Simulation summary

K2SiS3 (space group P-1) | DFT-HSE06 | theoretical energy gap 3.9 eV
Ga3In6Br14 (space group P3) | r2SCAN+rVV10 | indium 5s occupation number per atom 1.9 | occupied In 5s band centre relative to the VBM -3.02 eV | indium 5p occupation number per atom 0.8 | gallium 4s occupation number per atom 1.1 | occupied Ga 4s band centre relative to the VBM -7.32 eV | gallium 4p occupation number per atom 1.5